formula	space group	method	remark	mixing energy relative to Ba₃As₂Bi and Ba₃As₂Sb in the P6̄2m structure [meV atom⁻¹]
Ba₆As₄BiSb	P31m	r2SCANh	doubtful: it includes the strain energy of another functional's geometry	0.612